Computed values

According to r²SCAN+rVV10, AuNp2Sb4 in No. 115 has a minimum Au–Sb interatomic distance of 2.72 angstrom, a nearest-neighbour Sb–Sb distance of 3.11 angstrom and a minimum Np–Sb interatomic distance of 3.20 angstrom. At the DFT (r2SCAN) level, Cu2MnNa2S4 in No. 12 shows a minimum Cu–S interatomic distance of 2.28 angstrom, a minimum Mn–S interatomic distance of 2.40 angstrom and a minimum Na–S interatomic distance of 2.87 angstrom.